formula & space group & theory & remark & largest eigenvalue of the HSE06 hole effective mass tensor [mₑ] \\
\hline
monoclinic ScOF & P21/c & DFT-HSE06 & or more & 50 \\